First-principles data

compound & space group & functional & remark & result \\
\hline
ScMn6Ge6 & P6/mmm & r²SCAN & metallic, and in good metals electrons carry most of the heat & Pugh ratio (K/G) 1.38; compressional wave velocity 6.11 km s⁻¹; shear-wave speed c$_s$ 3.71 km s⁻¹; average acoustic velocity 4.10 km s⁻¹; Debye temperature 504 K; lower limit of lattice thermal conductivity 1.3 W/mK \\
Sr$_2$GaSn & P2$_1$/m & r²SCAN & - & compression modulus 35 GPa \\
Sr$_2$MgSbO$_6$ & R$\bar{3}$ & r²SCAN & - & electronic density of states at the Fermi level N(E$_F$) 0.43 per eV per atom \\
Na3MoO3F3 & R3 & r²SCAN & - & Mo 4d electron count per atom (filled states) 3.3; centre of gravity of the occupied Mo 4d states with respect to the top of the valence band -3.37 eV; O 2p electron count per atom (filled states) 4.8; centre of gravity of the occupied O 2p states with respect to the top of the valence band -1.32 eV; F 2p electron count per atom (filled states) 5.7; centre of gravity of the occupied F 2p states with respect to the top of the valence band -2.24 eV \\